DFT results

| Compound | Symmetry | System | Functional | Result |
|---|---|---|---|---|
| Ge3O4 | Pbam | strained +3.38% in shear between [100] and [010] | r²SCAN | strain energy 2.640 meV per atom; shear stress τ 1.867 GPa |
| HfZrNi4 | F-43m | V_Ni^{0} defect, 24-atom cell, μ_i = μ_i(pure element) | PET-OMat-S (machine-learned potential) | defect formation energy 2.31 eV |
| PdAuBi2 | P-3m1 | - | r²SCAN | n(Bi 6p) per atom summed over filled states 3.2; mean energy of the filled bismuth 6p states measured from the Fermi level -3.16 eV |
| AuZn2In | Pmmn | - | r²SCAN+rVV10 | V/N 17.7 Å^3/atom |
| NixZn1−xWO4 (x = 0.125) | P2/c | disordered solid solution | r²SCAN+U | V/N 10.9 Å^3/atom |
| Hg3PaTe2Cl6 | P21/c | - | r²SCAN+rVV10 | principal component of the electric field gradient at the tellurium site -17.6 ×10²¹ V/m²; electric field gradient asymmetry η at the tellurium nucleus 0.23 |
| SrCaFe(PO4)2 | P-1 | temperature: 600 K | r²SCAN+U | lattice thermal conductivity along the a axis within a single 100 nm grain 1.2 W m⁻¹ K⁻¹; b-axis lattice thermal conductivity of a single 100 nm grain 1.3 W m⁻¹ K⁻¹; grain-interior phonon thermal conductivity parallel to c at 100 nm grain size 1.2 W m⁻¹ K⁻¹ |
| CdIn3GeN5 | P21 | - | r²SCAN | formation energy with respect to competing phases 19 meV per atom; cohesive energy 3.69 eV per atom |
| RbTl2PuI6 | R3 | - | r²SCAN+U | m(Pu) 4.93 μB |
| CaCu3Ga2Sb2O12 | Pn-3 | temperature: 300 K | r²SCAN | phonon frequency at which cumulative κ_lat reaches 50% of the total 77 1/cm; phonon frequency at which cumulative κ_lat reaches 90% of the total 174 1/cm |
| Tl2Au2Se3S | Amm2 | - | PET-OMat-S (machine-learned potential) | V/N 28.0 Å^3/atom |
| NaCaSb | Pnma | - | r²SCAN | bulk modulus K 34 GPa |